1. HfCo5P2 (Immm): r2SCAN meta-GGA calculated bandgap 0.00 eV
2. C6H18Cr2N12 (R-3), under 1 GPa pressure: HSE06 hybrid DFT calculated bandgap 4.60 eV
3. BeCdO2 (I-42d), at 3 GPa: r2SCAN meta-GGA calculated bandgap 2.00 eV
4. ThMg2CrC2N2 (P6_3/mmc): DFT (PBEsol) calculated bandgap 0.00 eV